Crystal  Space group  Functional  Unit-cell volume (10 atoms) [Å³]
Ca2ScPt4Al3  P-4m2  r²SCAN  194.5